K4 O10 P2 U1 (P42/nmc) by r2SCAN meta-GGA → wavenumber of the highest-lying longitudinal polar phonon 1140 cm⁻¹
barium zinc chloride BaZnCl4 (Pnna) by r2SCAN and r2SCAN+rVV10 → wavenumber of the highest-lying longitudinal polar phonon 317 cm⁻¹
thallium zinc phosphate (TlZnPO4) (P21) by r2SCAN meta-GGA → wavenumber of the highest-lying longitudinal polar phonon 1117 cm⁻¹
LiBeAs (P4/nmm) by r2SCAN meta-GGA → wavenumber of the highest-lying longitudinal polar phonon 570 cm⁻¹
perovskite InCrO3 by r2SCAN+U and HSE06 → wavenumber of the highest-lying longitudinal polar phonon 736 cm⁻¹
copper beryllium gallium telluride CuBe2GaTe4 (I-42m) by r2SCAN and r2SCAN+rVV10 → wavenumber of the highest-lying longitudinal polar phonon 482 cm⁻¹
F1 Lu1 O3 Se1 (P21/c) by r2SCAN meta-GGA → wavenumber of the highest-lying longitudinal polar phonon 872 cm⁻¹
indium tungstate (In2W3O12) (Pbcn) by r2SCAN meta-GGA → wavenumber of the highest-lying longitudinal polar phonon 1027 cm⁻¹
tetraindium tritelluride (In4Te3) (Pnnm) by r2SCAN and r2SCAN+rVV10 → wavenumber of the highest-lying longitudinal polar phonon 205 cm⁻¹
Ge1 La1 O5 Sc1 (C2/c) by r2SCAN meta-GGA → wavenumber of the highest-lying longitudinal polar phonon 794 cm⁻¹
ordered W0.5Mo0.5TeSe (P-6m2) by r2SCAN and r2SCAN+rVV10 → wavenumber of the highest-lying longitudinal polar phonon 297 cm⁻¹
PdS2 (C2/m) by r2SCAN and r2SCAN+rVV10 → wavenumber of the highest-lying longitudinal polar phonon 416 cm⁻¹